{"formula": "Co3GeTe2", "sg": "P6_3/mmc", "xc": "r²SCAN+rVV10", "unit cell volume [Å³]": 214.1, "number of atoms in the cell": 12}
{"formula": "In2TeS", "sg": "Pmn2_1", "xc": "PET-MAD-S 1.6 (machine-learned potential)", "remark": "doubtful: it relaxed to a cell whose proportions differ from the given one's by over 8%", "unit cell volume [Å³]": 234.8, "number of formula units Z": 2, "volume per atom [Å³]": 29.35}
{"formula": "Li5Ni2(PO4)3", "sg": "P-1", "xc": "r²SCAN+U", "volume of the unit cell [Å³]": 458.5, "number of formula units Z": 2}
{"formula": "W3MoSi8", "sg": "P2/m", "xc": "MACE-MPA-0 (machine-learned potential)", "conventional cell volume [Å³]": 162.3, "number of formula units Z": 1, "volume per atom [Å³]": 13.52}
{"formula": "Fe", "sg": "Fm-3m", "xc": "GGA-PBEsol", "remark": "doubtful", "cell volume V [Å³]": 39.48, "number of atoms in the cell": 4}
{"formula": "YAgSn", "sg": "P6_3mc", "xc": "r²SCAN", "volume of the conventional unit cell (6 atoms) [Å³]": 142.8}
{"formula": "Si7Ge", "sg": "Cm", "xc": "GGA-PBEsol", "unit-cell volume (16 atoms) [Å³]": 325.3}
{"formula": "PtFe2Ni", "sg": "R-3m", "xc": "HSE", "cell volume (hexagonal axes) [Å³]": 159.9, "number of formula units Z": 3}
{"formula": "Cs2RbBa2W2O8(AsO4)", "sg": "P-1", "xc": "r²SCAN0", "volume of the conventional unit cell [Å³]": 857.2, "number of formula units Z": 2}
{"formula": "Ni4N", "sg": "P-43m", "xc": "GGA-PBEsol", "cell volume V [Å³]": 51.55, "number of formula units Z": 1}
{"formula": "HfFe6Ga6", "sg": "Immm", "xc": "r²SCAN", "cell volume V (26 atoms) [Å³]": 359.6}
{"formula": "ScTi2NbC4", "sg": "Imma", "xc": "r²SCAN", "cell volume (Z = 4) [Å³]": 349.8}
{"formula": "Sc2Te3", "sg": "C2/c", "xc": "GGA-PBEsol", "conventional cell volume (Z = 4) [Å³]": 572.3, "volume per atom [Å³]": 28.62}
{"formula": "Rb2NbSeBr3Cl2", "sg": "Fmm2", "xc": "DFT-LDA", "cell volume (36 atoms) [Å³]": 999.0}
{"formula": "SrRh2Sb2", "sg": "I4/mmm", "xc": "r²SCAN+rVV10", "unit-cell volume [Å³]": 225.0, "number of atoms in the cell": 10}
{"formula": "CuAlI4", "sg": "I-4", "xc": "N12", "conventional cell volume (12 atoms) [Å³]": 489.0}
{"formula": "Ta2MoRh", "sg": "P4/mmm", "xc": "GGA-PBEsol", "cell volume V [Å³]": 63.94, "number of formula units Z": 1}
{"formula": "Sn2SeSO10", "sg": "C2", "xc": "WC", "volume of the conventional unit cell (Z = 2) [Å³]": 389.3, "volume per atom [Å³]": 13.90}
{"formula": "Y3RuSb6", "sg": "P2_1/c", "xc": "r²SCAN+rVV10", "cell volume (Z = 8) [Å³]": 2264}
{"formula": "Pt7AuSb16", "sg": "R-3", "xc": "r²SCAN+rVV10", "unit cell volume (hexagonal axes) [Å³]": 1652, "number of atoms in the cell": 72}
{"formula": "SrYPd2", "sg": "R3", "xc": "DFT-LDA", "cell volume V (hexagonal axes, 36 atoms) [Å³]": 843.8}
{"formula": "BaMg4In2", "sg": "P4_2/mnm", "xc": "r²SCAN", "cell volume [Å³]": 386.5, "number of atoms in the cell": 14}
{"formula": "HfRe2", "sg": "P6_3/mmc", "xc": "r²SCAN", "unit cell volume (Z = 4) [Å³]": 204.5}
{"formula": "Ti3Ag3S8", "sg": "R-3m", "xc": "r²SCAN", "conventional cell volume (hexagonal axes, Z = 3) [Å³]": 843.5}
{"formula": "LaCuOS", "sg": "P4/nmm", "xc": "PET-MAD-S 1.6 (machine-learned potential)", "cell volume V [Å³]": 134.0, "number of atoms in the cell": 8}
{"formula": "Ir2B3", "sg": "P6_3/mmc", "xc": "r²SCAN+D3(BJ)-ATM", "volume of the conventional unit cell [Å³]": 101.0, "number of formula units Z": 2}
{"formula": "Ba3Pd8", "sg": "P-4m2", "xc": "r²SCAN", "volume of the conventional unit cell [Å³]": 245.0, "number of formula units Z": 1}
{"formula": "Ta3Cd2", "sg": "I4/mmm", "xc": "MACE-MPA-0 (machine-learned potential)", "remark": "doubtful: it relaxed to a cell whose proportions differ from the given one's by over 8%", "unit cell volume (Z = 2) [Å³]": 193.3}
{"formula": "SmCoC2", "sg": "Cc", "xc": "r²SCAN+rVV10", "volume of the unit cell (Z = 4) [Å³]": 198.2}
{"formula": "SiC", "sg": "P4_2/mnm", "xc": "PET-MAD-S 1.6 (machine-learned potential)", "unit cell volume [Å³]": 86.25, "number of atoms in the cell": 8}
{"formula": "Cu2AlF6", "sg": "Pnnm", "xc": "r²SCAN+U", "unit cell volume (18 atoms) [Å³]": 218.7}
{"formula": "La4Ga3Tl", "sg": "Pmm2", "xc": "r²SCAN", "volume of the conventional unit cell [Å³]": 235.5, "number of formula units Z": 1}